Task: estimate the r²SCAN+rVV10 result for Fd-3m Ag2MoO4(110) on F-43m ZnS(110).
Answer: ideal work of separation (W_sep) 0.82 J m⁻², closest atomic contact across the interface 1.98 Å and interfacial dipole energy -0.41 eV